With HSEsol, we obtain for magnesium monosulfide (MgS) (F-43m) a conventional cell volume of 178.9 Å³, a number of formula units Z of 4 and a volume per atom of 22.36 Å³.
Calculations on Yb6O6Se2S (P-31m) with LAK yield a unit-cell volume of 244.8 Å³, a number of atoms in the cell of 15 and a volume per atom of 16.32 Å³.
Calculations on Sc3Pb (P6_3/mmc) with r²SCAN+rVV10 yield a unit cell volume (8 atoms) of 186.0 Å³.
Calculations on ZnCdRh4O8 (F-43m) with SevenNet-l3i5 (machine-learned potential) yield a unit cell volume of 683.0 Å³ and a number of atoms in the cell of 56.
With DFT (LDA), we obtain for SrGe2Sb2 (R-3m) a conventional cell volume (hexagonal axes) of 405.9 Å³, a number of atoms in the cell of 15 and a volume per atom of 27.06 Å³.
Calculations on VC10O6N3H8 (C2) with r²SCAN+rVV10 yield a unit cell volume of 540.4 Å³ and a number of atoms in the cell of 56.
With DFT-r2SCAN, we obtain for Ga2SeS (Pmn2_1) (remark: doubtful: two programs disagree under PBEsol) a volume of the unit cell of 196.4 Å³ and a number of formula units Z of 2.
With PET-MAD-S 1.6 (machine-learned potential), we obtain for B3AlN4 (P3m1) a cell volume V (8 atoms) of 56.14 Å³.
With GFN1-xTB (tight binding), we obtain for B4N2AsP (Pm) a unit-cell volume (8 atoms) of 74.99 Å³.
Calculations on Mg2Ir2Ga3 (C2/m) with DFT-r2SCAN yield a unit cell volume (Z = 2) of 235.9 Å³ and a volume per atom of 16.85 Å³.
With DFT-r2SCAN, we obtain for CaPt2Si (P6_222) a unit cell volume of 231.5 Å³, a number of formula units Z of 3 and a volume per atom of 19.29 Å³.
With PET-OMat-S (machine-learned potential), we obtain for Cs2NaInCl6 (Fm-3m) a cell volume V (40 atoms) of 1244 Å³ and a volume per atom of 31.10 Å³.